| formula | symmetry | functional | volume of the conventional unit cell [Å³] | number of formula units Z |
|---|---|---|---|---|
| Hf3FeCo2 | P-3m1, no. 164 | PET-OMat-S (machine-learned potential) | 188.1 | 2 |